Computed values

When Cd3ZnSTe3 in R3m is calculated with DFT (PBEsol), the θ_D from the mean sound velocity is 183.6 K.

We ran r²SCAN+U shifted to the HSE06 gap on kieserite-type FeSO4·H2O and found that its energy at which direct absorption first reaches 1 per micrometre is 4.89 eV, its calculated energy difference ΔE (absorption onset minus band gap) is 0.55 eV, its energy at which direct absorption first reaches 10 per micrometre is 6.27 eV, its direct absorption coefficient at 589 nm is 0.00 per μm and its photovoltaic efficiency limit of a 0.5 μm film from direct optical transitions is 0.0 %.

When high-temperature LaIr2Si2 is calculated with DFT (r2SCAN), the number of 3p electrons per silicon atom in filled states is 2.7 and the occupied Si 3p band centre relative to E_F is -4.05 eV.

We ran r²SCAN+rVV10 on tetragonal TiSb2(101) on a fcc Cu(100) substrate, lattice match 3 and found that its work of interfacial separation is 2.07 J m-2, its shortest interatomic distance across the interface is 2.47 Å and its Φ(TiSb2) − Φ(Cu) is -0.129 eV.

When ZrNiH3 in Cmcm is calculated with DFT (r2SCAN), the bare conduction-electron plasma energy E_p is 3.98 eV, the lowest of the three principal unscreened plasma energies is 3.46 eV, the energy of the lowest plasmon mode is 19.44 eV, the opaque-surface solar absorptance α_sol is 53 %, the luminous transmittance T_lum for a 10 nm thin film is 34 % and the hyperbolic spectral bandwidth Δ(ħω) is 0.00 eV.

When La12Co6Sb in Im-3 is calculated with DFT (r2SCAN), the g(E_F) is 0.65 per eV per atom.

When orthorhombic SrCaV2O6 in Pmc2_1 is calculated with r²SCAN+U shifted to the HSE06 gap, the long-wavelength index of refraction is 2.52, the ε_∞ is 6.37, the RI at 589 nm is 2.78, the zero-frequency electronic birefringence Δn(0) is 0.262, the Δn at 589 nm is 0.472 and the energy at which direct absorption first reaches 1 per micrometre is 1.79 eV.

We ran DFT (r2SCAN) on orthorhombic AuCu2Zn in Pmmm (remark: doubtful: the average over energy may be far from the value at the Fermi level itself, and can even change the other way) and found that its density of states N(E) averaged over approximately E_F ± 0.2 eV is 0.280 states/eV per atom.

When InAlSb2 in R3m is calculated with hybrid DFT (HSE06), the κ_L along the highest-κ_L direction (BTE, HSE06, 300 K) is 20.64 W/mK.

We ran MS-PBEl on orthorhombic copper zinc silicon selenide (pressure: 2 GPa) and found that its optical transition energy (median) is 4.971 eV.

When monoclinic Sc3Pd2Al4 in C2/m is calculated with DFT (r2SCAN), the interband contribution to ε_2 at 3 eV is 9.1 and the interband contribution to ε_2 at 5 eV is 10.

When tetragonal K2Mg5Sn3 in I4/mmm is calculated with DFT (r2SCAN), the calculated E_gap with SO coupling is 0.00 eV.

When cubic TiIrCoAl in F-43m (pressure: 16 GPa) is calculated with DFT (PBEsol), the min. optical phonon freq. at Γ (imag. as negative) is 210.7 cm-1.

When hexagonal Nb2AlC(0001) on a tetragonal InGaAs2(100) [zincblende (110)] substrate is calculated with r²SCAN+rVV10, the shortest interatomic distance across the interface is 2.53 Å and the interface dipole (ID) is 0.478 eV.

When SrCaCuGeSi2 in Fmmm is calculated with DFT (r2SCAN), the nearest-neighbour bond length d(Cu–Si) is 2.29 Å, the nearest-neighbour bond length d(Ge–Si) is 2.43 Å, the nearest-neighbour bond length d(Ca–Ge) is 3.22 Å and the nearest-neighbour bond length d(Sr–Ge) is 3.27 Å.

We ran DFT (r2SCAN) on tetragonal TiV2PdN in P4/mmm and found that its modulus of rigidity is 112 GPa, its E is 284 GPa, its lateral contraction ratio ν is 0.26, its ρ is 7.00 g/cm³, its B is 199 GPa and its A_U is 0.15.

We ran r²SCAN+rVV10 on cubic PtAl(110) on a hexagonal Ti3Se4(10-10) substrate and found that its shortest interatomic distance across the interface is 2.48 Å and its Φ(PtAl) − Φ(Ti3Se4) is 1.09 eV.

We ran DFT (r2SCAN) on orthorhombic Sc4NiPt3 in Pmmm and found that its reflectivity at 450 nm is 23 %, its reflectivity at 550 nm is 48 %, its reflectivity at 633 nm is 56 % and its reflectivity at 650 nm is 58 %.

When hexagonal InPo in P6_3/mmc is calculated with r²SCAN+rVV10, the calculated bandgap is 0.00 eV.

We ran hybrid DFT (HSE06) on tetragonal Ir4MgZnHf2 in I4/mmm (with the lattice vectors of Ir4MgZnAl2) and found that its density of states N(E) averaged over approximately E_F ± 0.2 eV is 0.101 states/eV per atom.

When Ta on Y's site in YAG (Y3Al5O12) in Ia-3d is calculated with hybrid DFT (HSE06), the FWHM at 300 K of the luminescence from hole capture by a centre of charge +1 is 0.68 eV.

We ran DFT (r2SCAN) on the 189Os Mössbauer spectrum of Ce2UOs3 in R-3m and found that its Os IS (vs. 189Ir source) is -1.39 mm/s.

When melt-quenched amorphous Ge29As12Te59 is calculated with r²SCAN+rVV10 (remark: a learned potential made the glass), the mass density is 5.36 g/cm³.

We ran PBEsol on HSE06 bands+SOC on rhombohedral InGaN2 in R3m ((0001) plane strained biaxially by +1%) and found that its directionally averaged electron mobility at 300 K is 3105 cm² V⁻¹ s⁻¹, its 300 K electron mobility averaged within the strain plane is 3108 cm² V⁻¹ s⁻¹, its electron mobility μ_e normal to the strain plane at 300 K is 3099 cm² V⁻¹ s⁻¹, its Tr(μ_h)/3 at T = 300 K is 87.63 cm² V⁻¹ s⁻¹, its average μ_h in the strain plane at 300 K is 113.5 cm² V⁻¹ s⁻¹ and its hole mobility perpendicular to the strained plane at 300 K is 35.93 cm² V⁻¹ s⁻¹.